Calculated properties

| Crystal | Space group | Case | Theory | Surface electron affinity [eV] |
|---|---|---|---|---|
| RbLaF4(001) slab | Pnma | outermost layer Rb, subsurface F, from the bulk band edges | DFT (r2SCAN) | -0.3 |
| MgAlO(PO4) | P21/c | (110) face, outermost layer O, subsurface O, O and P, from the bulk band edges | DFT (r2SCAN) | 4.4 |
| β-LiGaO2(100) slab | - | outermost layer LiGaO2, subsurface LiGaO2, from the bulk band edges | DFT (r2SCAN) | 3.1 |
| MgAlF5(010) slab | Immm | outermost layer F, subsurface MgAlF3, from the bulk band edges | hybrid DFT (HSE06) | 1.7 |